{"formula": "2H-tantalum disulfide", "xc": "HSE06+D3(BJ)", "remark": "doubtful: it includes the strain energy of another functional's geometry", "total energy with respect to the P-6m2 structure [meV per atom]": 5.33}